Simulation summary

Crystal; Space group; Functional; Remark; Result
CuZrSiAs; P4/nmm; HSE06+SOC; -; "intrinsic Seebeck coefficient at 600 K -13 μV/K; intrinsic Seebeck coefficient at 900 K -17 μV/K"
sulvanite-type copper vanadium selenide; -; r2SCAN+SOC; The undoped crystal's own electrons and holes change the coefficient by 10 μV/K or more up to 10¹⁸ per cm³ at 900 K, and the second set's often at heavier doping and lower temperature too. Those values hang on the gap, and on giving electrons and holes the same relaxation time. r2SCAN usually makes a gap too narrow. HSE06 gives these bands a gap of 1.69 eV; "intrinsic Seebeck coefficient at 600 K 520 μV/K; intrinsic Seebeck coefficient at 900 K 407 μV/K"
IrBr3 (iridium tribromide); C2/m; r2SCAN+SOC; -; intrinsic Seebeck coefficient at 900 K -206 μV/K
Bi4GeS7; Cm; HSE06+SOC; -; "intrinsic Seebeck coefficient at room temperature -471 μV/K; intrinsic Seebeck coefficient at 600 K -256 μV/K; intrinsic Seebeck coefficient at 900 K -193 μV/K"
IrScSi; Pnma; HSE06+SOC; -; "intrinsic Seebeck coefficient at room temperature 11 μV/K; intrinsic Seebeck coefficient at 600 K 9 μV/K; intrinsic Seebeck coefficient at 900 K 2 μV/K"
MgCaBaSb2; Cmc21; HSE06+SOC; -; intrinsic Seebeck coefficient at 900 K -73 μV/K
MoTe2 (molybdenum(IV) telluride); P-6m2; r2SCAN+SOC; The undoped crystal's own electrons and holes change the coefficient by 10 μV/K or more up to 10¹⁹ per cm³ at 900 K, and the second set's often at heavier doping and lower temperature too. Those values hang on the gap, and on giving electrons and holes the same relaxation time. r2SCAN usually makes a gap too narrow. HSE06 gives these bands a gap of 1.17 eV; "intrinsic S_aa(600 K) -193 μV/K; intrinsic S_aa(900 K) -115 μV/K"
TiNiGe; Pnma; HSE06+SOC; -; "intrinsic S_aa(300 K) 11 μV/K; intrinsic S_aa(600 K) 9 μV/K; intrinsic S_aa(900 K) -13 μV/K; Seebeck coefficient S_b of the undoped material at room temperature -33 μV/K; Seebeck coefficient S_b of the undoped material at 600 K -23 μV/K; Seebeck coefficient S_b of the undoped material at 900 K -13 μV/K"
BiSrS2F; P4/nmm; HSE06+SOC; -; "intrinsic S_aa(600 K) -152 μV/K; intrinsic S_aa(900 K) -122 μV/K"
BiCa2Ba2AsO; I4mm; r2SCAN+SOC; The undoped crystal's own electrons and holes change the coefficient by 10 μV/K or more up to 10¹⁹ per cm³ at 600 K and up to 10¹⁹ at 900 K, and the second set's often at heavier doping and lower temperature too. Those values hang on the gap, and on giving electrons and holes the same relaxation time. r2SCAN usually makes a gap too narrow. HSE06 gives these bands a gap of 0.39 eV; "intrinsic Seebeck coefficient at 600 K -9 μV/K; intrinsic Seebeck coefficient at 900 K -8 μV/K"
Ca2Ir2Si; C2/c; r2SCAN+SOC; The undoped crystal's own electrons and holes change the coefficient by 10 μV/K or more up to 10²¹ per cm³ at 300 K, up to 10²¹ at 600 K and up to 10²¹ at 900 K, and the second set's often at heavier doping and lower temperature too. Those values, of which some even have their sign reversed, hang on the overlap, and on giving electrons and holes the same relaxation time. HSE06 gives these bands no gap; "intrinsic thermopower along the most conductive direction at room temperature -13 μV/K; intrinsic thermopower along the most conductive direction at 600 K -23 μV/K; intrinsic thermopower along the most conductive direction at 900 K -30 μV/K; S (undoped, second-best conducting axis, 300 K) 1 μV/K; S (undoped, second-best conducting axis, 600 K) 2 μV/K; S (undoped, second-best conducting axis, 900 K) 6 μV/K"
hexagonal tungstia; P6/mmm; r2SCAN+SOC; The undoped crystal's own electrons and holes change the coefficient by 10 μV/K or more up to 10¹⁸ per cm³ at 600 K and up to 10¹⁹ at 900 K, and the second set's often at heavier doping and lower temperature too. Those values, of which some even have their sign reversed, hang on the gap, and on giving electrons and holes the same relaxation time. r2SCAN usually makes a gap too narrow. HSE06 gives these bands a gap of 1.68 eV; "intrinsic Seebeck coefficient at 600 K -598 μV/K; intrinsic Seebeck coefficient at 900 K -414 μV/K"
ordered Ba0.5Sr0.5Te; R-3m; r2SCAN+SOC; -; intrinsic Seebeck coefficient at 900 K -309 μV/K
AgLaBaTeS2; Cmcm; r2SCAN+SOC; -; "intrinsic S_aa(900 K) 140 μV/K; Seebeck coefficient S_b of the undoped material at 900 K -954 μV/K"
InAgTeS; Cc; HSE06+SOC; -; "intrinsic thermopower along the most conductive direction at 600 K -532 μV/K; intrinsic thermopower along the most conductive direction at 900 K -388 μV/K; S (undoped, second-best conducting axis, 600 K) -777 μV/K; S (undoped, second-best conducting axis, 900 K) -538 μV/K; intrinsic Seebeck coefficient along the least conductive principal axis at 600 K -720 μV/K; intrinsic Seebeck coefficient along the least conductive principal axis at 900 K -508 μV/K"
Zn3In2Te6; R3; r2SCAN+SOC; The undoped crystal's own electrons and holes change the coefficient by 10 μV/K or more up to 10¹⁸ per cm³ at 900 K, and the second set's often at heavier doping and lower temperature too. Those values hang on the gap, and on giving electrons and holes the same relaxation time. r2SCAN usually makes a gap too narrow. HSE06 gives these bands a gap of 1.25 eV; "intrinsic S_aa(600 K) -538 μV/K; intrinsic S_aa(900 K) -345 μV/K; thermoelectric power of the undoped crystal parallel to the c axis at 600 K -207 μV/K; thermoelectric power of the undoped crystal parallel to the c axis at 900 K 43 μV/K"